Simulation summary

trigonal magnesium metastannate (P-31c, trigonal) was studied in r2SCAN, where its unit cell volume (20 atoms) equals 232.0 Å³ and its volume per atom equals 11.60 Å³. hexagonal C2MoO2Ti2 (P6_3/mmc, hexagonal) was studied in r2SCAN, where its cell volume (Z = 2) equals 154.0 Å³. Within r2SCAN, tetragonal LaMgO4Y (I4mm, tetragonal) is found to have a unit cell volume (14 atoms) of 178.4 Å³ and a volume per atom of 12.74 Å³. Within PW91, rock salt scandium monosulfide is found to have a conventional cell volume (Z = 4) of 142.4 Å³. Within r2SCAN, orthorhombic Cd3Pb2S8Sn3 (Pmm2, orthorhombic) is found to have a unit cell volume of 378.3 Å³ and a number of formula units Z of 1. tetragonal Cs2I6InLa (P4/mmm, tetragonal) was studied in MACE-MPA-0 (machine-learned potential), where its unit cell volume (Z = 1) equals 563.1 Å³. monoclinic MgSe4Te (P2/c, monoclinic) was studied in PET-OMat-S (machine-learned potential), where its unit-cell volume (Z = 2) equals 333.4 Å³. Within PBEsol, Cu2Si (Fm-3m) is found to have a volume of the unit cell of 162.6 Å³ and a number of atoms in the cell of 12.